Computed values

lanthanum oxysulphide (La₂O₂S) [P6₃/mmc] / r2SCAN meta-GGA / molar heat capacity at constant volume at 50 K: 23.0 J/(mol K) / molar heat capacity at constant volume at 100 K: 60.0 J/(mol K) / molar heat capacity at constant volume at 200 K: 97.0 J/(mol K) / molar heat capacity at constant volume at 298 K: 110.0 J/(mol K) / molar heat capacity at constant volume at 600 K: 120.5 J/(mol K) / molar heat capacity at constant volume at 1000 K: 123.5 J/(mol K)